Simulation summary

Compound, Space group, Case, Method, Remark, Result
strontium metavanadate, "C2/m, #12", "La_Sr, defect formation energy minimized over growth conditions", r2SCAN with HSE06 band edges, "The perfect crystal gains by a distortion that a defect or a carrier set off in another calculation, so it is probably unstable at 0 K, and these numbers are for the undistorted form", formation energy at the VBM for charge state +1 -2.13 eV; formation energy at the VBM for charge state 0 0.83 eV
Bi12TiO20, I23, "Ti on Bi's site, in the growth that favours it most", r2SCAN with HSE06 band edges, further charges may be stable, formation energy at the VBM for charge state 0 2.21 eV; formation energy at the VBM for charge state -1 6.07 eV